We ran r²SCAN on antimony incorporated on the germanium sublattice (site 5 of 6) in Ge6C [C2/m, #12] (substitution level 1/24) and found that its energy of substitution is 0.9 eV.

We ran GGA-PBEsol on Ga2Al2As3Sb [Cmm2] (+1% uniaxial strain along [010]) and found that its V/N is 24 Å3/atom.

We ran HSE on inverse trirutile Cr2WO6 [P4_2/mnm, #136] and found that its largest sphere-integrated Cr moment magnitude is 2.43 Bohr magnetons. When Cr2WO6 (P42/mnm) is measured, the ordered moment is 2.14 μB (for Cr, 4.2 K).

We ran r²SCAN on Mo2CrB2 [P4/mbm, #127] and found that its net magnetization is 0.0 μB per atom.

When Ta2Nb5Mo4 [C2/m, #12] is calculated with r²SCAN, the ρλ along the worst axis is 10.0 ×10⁻¹⁶ Ω m².

When an arsenic-on-gallium antisite defect in ZB GaAs is calculated with r²SCAN, the (2+/+) charge transition level above the VBM is 0.20 eV and the (+/0) charge transition level above the VBM is 0.60 eV.

When CuSbOS [P4/nmm, #129] is calculated with r²SCAN, the CBM effective mass is 0.31 m₀.

When BaMnSb2 [I4/mmm, #139] is calculated with r²SCAN+rVV10, the average partial charge on barium by Bader partitioning is 1.28 e, the average partial charge on manganese by Bader partitioning is 0.65 e and the average partial charge on antimony by Bader partitioning is -0.97 e.

We ran r²SCAN+U on Sr2Ca6Mn7TiO24 [P1, #1] and found that its energy above the hull (EAH) is 27 meV/atom and its ρ_calc is 4.82 g/cm3.

When a vacant selenium site in HfSe3 [P2_1/m, #11] (Wyckoff site 2e at 0.61, 0.25, 0.83, growth conditions giving the lowest defect formation energy) is calculated with r²SCAN+rVV10 with HSE06 band edges, the energy of defect formation with the Fermi level at the gap centre is 0.63 eV.

When AgPt(SO4)2 [C2/m, #12] is calculated with r²SCAN, the maximum phonon frequency is 1298 cm^-1.

We ran r²SCAN on SrPuN2 [R-3m, #166] and found that its depth of the opposite-spin VBM below the overall VBM is 1.14 eV and its fully spin-polarised energy range at the bottom of the conduction band is 0.44 eV.

We ran HSE06 + SOC on conduction electrons in K3ScSi2O7 [P6_3/mmc, #194] and found that its thermopower at room temperature for a doping level of 1e+18 cm⁻³ is -428 uV/K, its thermopower at room temperature for a doping level of 1e+19 cm⁻³ is -235 uV/K and its thermopower at room temperature for a doping level of 1e+20 cm⁻³ is -86 uV/K.

When Mg8Pd [I4/mmm, #139] is calculated with r²SCAN, the bulk modulus B_0 is 46 GPa.

We ran r²SCAN+rVV10 on Y3Zr2N4 [P-3m1, #164] and found that its fractional change in magnetic moment per fractional change in volume is 0.42 and its bulk modulus of elasticity is 153 GPa.

We ran WC on Zr4AgCu [P4/mmm, #123] and found that its density of states N(E) averaged over approximately E_F ± 0.2 eV is 0.688 states/eV per atom.

We ran r²SCAN on W2MoAl [P4_2/mmc, #131] and found that its free-carrier plasma energy without interband screening is 4.59 eV, its lowest unscreened intraband plasma energy over electric-field directions is 4.36 eV, its lowest plasmon energy is 22.09 eV, its solar absorptance of an opaque sample is 40 %, its daylight transmittance of a 10 nm film is 14 % and its hyperbolic bandwidth is 0.00 eV.

When SbAsTe3 [P2_1/m, #11] is calculated with HSE, the calculated E_gap is 0.4 eV.

We ran r²SCAN on SrHgCd [P-6m2, #187] and found that its principal component of the electric field gradient at the strontium site is -0.89 ×10²¹ V/m², its (V_xx − V_yy)/V_zz at the Sr site is 0.00, its unsigned quadrupole coupling constant (QCC) of Sr is 6.59 MHz, its position of the highest-frequency peak in the strontium NQR spectrum is 1.10 MHz, its principal component of the electric field gradient at the cadmium site is 15.1 ×10²¹ V/m² and its (V_xx − V_yy)/V_zz at the Cd site is 0.00.

We ran r²SCAN+rVV10 on Tl2BeI4 [P2_1, #4] and found that its energy above the hull (EAH) is 0.0 meV/atom, its atomisation energy per atom is 2.76 eV atom⁻¹, its ρ_calc is 6.01 g/cm3 and its ΔE_f with SOC is -0.645 eV atom⁻¹.

We ran r²SCAN on EuPd3 [Pm-3m] and found that its formation energy per atom is -0.6 eV atom⁻¹.

When the (100) surface of Zn2AlNO2 [Cmc21] (4.7 Å film) is calculated with HSE, the calculated smallest valence-to-conduction band gap at the same k-point is 3.438 eV.

When an oxygen self-interstitial in Ba2SrSeO6 [Fm-3m, #225] is calculated with HSE, the (0/2-) charge transition level above the VBM is 3.60 eV and the (0/2-) charge transition level below the CBM is 0.97 eV.

When Ba3Ga3N5 [P-1, #2] is calculated with r²SCAN, the formation energy per atom is -0.7 eV atom⁻¹.

When VRh2Cu [Ama2] (on the lattice of VRh2Pt) is calculated with GGA-PBEsol, the electrical resistivity at 300 K is 64 μΩ-cm.

When Sr2Sc2Si2PN5 [P1, #1] is calculated with MACE-MPA-0+D3(BJ) (machine-learned potential), the shear modulus (VRH average) is 45.14 GPa, the modulus of elasticity (Hill average) is 116.3 GPa, the ν_H is 0.289, the isotropic aggregate V_P is 6.215 km/s, the shear sound speed (polycrystalline) is 3.387 km/s and the Debye temperature Θ_D from the average sound velocity is 457.6 K.

We ran rev-vdW-DF2 on ε-Ag3Sn [Pmmn] (+0.75% uniaxial strain along [010]) and found that its density of states N(E) averaged over approximately E_F ± 0.2 eV is 0.265 states/eV per atom.

We ran HSE06+D3 on BaCd2As2 [Pnma, #62] and found that its net magnetization is 0.0 μB per atom.

We ran r²SCAN on LaCeGeSi [Amm2, #38] and found that its DOS at the Fermi level is 0.63 per eV per atom.

When conduction electrons in Ba4Bi2O9 [P-1, #2] is calculated with HSE06 + SOC, the maximum S²σ/τ at room temperature is 3.5 ×10¹⁰ W/(m K² s), the maximum S²σ/τ at 600 K is 8.5 ×10¹⁰ W/(m K² s) and the maximum S²σ/τ at 900 K is 12 ×10¹⁰ W/(m K² s).

When La5TeS4 [Immm] is calculated with r²SCAN+rVV10, the principal component of the electric field gradient at the tellurium site is -6.31 ×10²¹ V/m² and the (V_xx − V_yy)/V_zz at the Te site is 0.34.

When SrAg2P4O12 [P4/nbm, #125] (600 K) is calculated with r²SCAN, the lattice thermal conductivity along the a axis within a single 100 nm grain is 1.0 W/m·K, the κ_L along b in a single 100 nm grain is 1.0 W/m·K and the intragrain lattice thermal conductivity along c for a grain size of 100 nm is 1.0 W/m·K.